Simulation summary

r2SCAN+rVV10 gives C18H46Cl2N2O2Si2 [P-1] a ratio of bulk modulus to shear modulus of 2.16, a longitudinal sound velocity of 4.04 km/s, a transverse speed of sound of 2.16 km/s, an average sound velocity of 2.41 km/s, a Debye characteristic temperature of 350 K and a minimal lattice thermal conductivity (k_min) of 1.1 W m⁻¹ K⁻¹.